First-principles data

Antisite gallium on the copper sublattice (Ga_Cu) in CuGaOS (P2_1/c) (growth conditions most conducive to defect formation) was studied in r²SCAN with HSE06 band edges (remark: further charges may be stable), where its defect formation energy at mid-gap equals 2.22 eV.